Q: What does r2SCAN+D4 give for orthorhombic RhPo3 in Pnma, #62?
A: The energy of formation is -0.18 eV/atom.